| Crystal | Space group | Functional | Separation of the Weyl points nearest the Fermi level by r2SCAN [Å⁻¹] |
|---|---|---|---|
| ZrAs2 | Pnma | r2SCAN with spin-orbit coupling | 0.00 |